Q: What does r2SCAN with independent particles and HSE06's gap, at 420 nm give for cadmium orthosilicate (space group #62) (gap: HSE06, wavelength: 420, thickness: 500)?
A: The refractive index at 420 nm (for photon energies below the direct gap) is 1.772 and the double refraction at 420 nm (if that is longer than the direct-gap wavelength) is 0.037.